First-principles data

* Nb4CrN5 (space group I4/m): HSE12s (remark: another spin order may be lower) magnetic moment 2.84 μB per formula unit
* GaSbO₄ (space group I4₁md, No. 109): r2SCAN meta-GGA net magnetic moment 0.00 μB/formula unit
* hexagonal TaSi₂: r2SCAN meta-GGA total spin moment per formula unit 0.00 μB
* ZnNiCoMn (space group F4̄3m, No. 216): r2SCAN meta-GGA net magnetic moment 4.84 μB per formula unit
* NbAg₃Se₄ (space group P4̄3m, No. 215): r2SCAN+rVV10 net magnetic moment 0.00 μB/formula unit
* Cr2Mo2Te5 (space group P-1): r2SCAN+rVV10 (remark: the magnetic order is undecided) magnetic moment per formula unit 7.2 μB
* PtRh4Ni3 (space group Pmm2): r2SCAN meta-GGA (remark: another spin order may be lower) magnetic moment 5.24 μB/formula unit
* TaRuNa₂O₆ (space group Fm3̄m, No. 225): r2SCAN meta-GGA magnetic moment per formula unit 0.00 μB
* FeV₇B₈ (space group Pmm2, No. 25): r2SCAN meta-GGA magnetic moment 0.00 μB/formula unit
* CoFe₂ (space group P3̄m1, No. 164): DFT (PBEsol) net moment per formula unit 6.81 μB
* Co₂RhMo (space group P3m1, No. 156): r2SCAN meta-GGA (remark: another spin order may be lower) total magnetic moment per formula unit 3.64 μB
* Ta₂Ca₂O₇ (space group Cmcm, No. 63): r2SCAN meta-GGA M_tot per f.u. 0.00 μ_B
* Ca2Ga2O2Se3 (space group P-3m1): PBE0 net magnetic moment 0.00 μB per formula unit
* Fr2PdBr4 (space group Cmce): r2SCAN+rVV10 M_tot per f.u. 0.00 μ_B
* InCe₃ (space group Pm3̄m, No. 221): WC total spin moment 1.94 μB/formula unit
* Fe5Co4Al (space group P4/mmm): r2SCAN meta-GGA magnetic moment 21.14 μB per formula unit
* Al₄RuCo₃ (space group Im3̄m, No. 229): r2SCAN meta-GGA net magnetic moment 0.00 μB/formula unit
* Hf4FeBi2 (space group I4/mcm): r2SCAN meta-GGA magnetic moment 1.41 μB per formula unit
* Sr2Sc2GeO3 (space group P4/nmm): r2SCAN meta-GGA (remark: the magnetic order is undecided) magnetic moment 0.17 μB/formula unit
* Mn₅Ba₆O₁₅ (space group R32, No. 155): r2SCAN+U magnetic moment 0.00 μB per formula unit
* Cr3GeO6 (space group R-3): r2SCAN+U magnetic moment 0.00 μB per formula unit
* Ni₂Na₇RbO₆ (space group C2/m, No. 12): PBE+U magnetic moment 0.00 μB/formula unit
* TaCaO₂N (space group Pna2₁, No. 33): r2SCAN meta-GGA net moment 0.00 μB/formula unit
* GaCoMg (space group P4/nmm, No. 129): r2SCAN meta-GGA total magnetic moment 0.00 μB per formula unit